First-principles data

formula; space group; case; method; remark; result
tetragonal BiOCl; P4/nmm; Bi vacancy; r2SCAN+rVV10 with HSE06 band edges; further charges may be stable; "ZPL of the conduction-band-to-defect transition (initial charge state +1) 2.03 eV; structural relaxation energy after a defect of charge +1 captures an electron 2.63 eV; mean phonon energy ħω for electron capture at q = +1 32 meV; Huang–Rhys factor (lower bound) for electron capture in the +1 charge state 83.2; classical activation energy for non-radiative electron capture by a centre of charge +1 0.03 eV"
2H-MoS2; P63/mmc; Pd on Mo's site; HSE; -; "ZPL of the conduction-band-to-defect transition (initial charge state 0) 0.84 eV; structural relaxation energy after a defect of charge 0 captures an electron 0.13 eV; mean phonon energy ħω for electron capture at q = 0 26 meV; Huang–Rhys factor (lower bound) for electron capture in the 0 charge state 5.2; classical activation energy for non-radiative electron capture by a centre of charge 0 0.91 eV; luminescence band maximum for radiative capture of an electron by the defect with charge 0 0.70 eV"